Calculated properties

When the (01-1) surface of γ-MoCuO<sub>4</sub> (terminated by 3 O, with 3 Mo beneath, from the bulk band edges) is calculated with r2SCAN, the surface electron affinity χ is 6.4 eV.
We ran r²SCAN+rVV10 on 2H-SnS<sub>2</sub> (space group P-3m1, No. 164) and found that its volume is 23 Å³/atom.
When RaTaNbSe4 (space group Pbcm) (temperature: 600, bands: hse06, carriers: holes, doping: 19) is calculated with AMSET without the carriers' screening of phonons (r²SCAN's bands fitted to HSE06's, with spin-orbit coupling), the AMSET hole drift mobility at T = 600 K is 37 cm² V⁻¹ s⁻¹, the AMSET hole mobility along the second-best axis at 600 K is 49 cm² V⁻¹ s⁻¹, the polar optical phonon (POP) fraction of intrinsic hole scattering at 600 K is 95 %, the intrinsic hole–polar-phonon scattering rate at 600 K is 88.6 per ps, the AMSET carrier mobility at a p-type doping level of 10¹⁹ cm⁻³ and T = 600 K is 32 cm² V⁻¹ s⁻¹ and the p-type conductivity at p = 10¹⁹ cm⁻³ and 600 K (AMSET) is 51 S/cm.
When Rb3InO3 (space group C2/m) is calculated with r2SCAN, the effective mass of electrons is 0.43 m_e.
We ran HSE06+D3 on LiMoSe2 (space group P-1) and found that its net magnetic moment μ is 0.0 μ_B/atom.
We ran PBEsol on tetragonal Cu<sub>4</sub>PbSrO<sub>4</sub> (space group I-4m2, No. 119) and found that its theoretical band gap is 1.3 eV.
We ran r2SCAN on ScHf2NbC4 (space group P2/m) and found that its single-crystal elastic constant C46 is 8.6 GPa.
When tetragonal Al<sub>8</sub>Cu<sub>4</sub>Tm (space group I4/mmm, No. 139) is calculated with r2SCAN, the ratio of absorption cross-section to particle volume for a small sphere suspended in water at wavelengths of 400 to 700 nm is 8.8 μm²/μm³ and the ratio of absorption cross-section to particle volume for a small sphere suspended in water at wavelengths of 700 to 1350 nm is 3.2 μm²/μm³.